Computed values

| Compound | Space group | Functional | B<sub>0</sub> [GPa] |
|---|---|---|---|
| Heusler YPd2Pb | Fm-3m | DFT (r2SCAN) | 106 |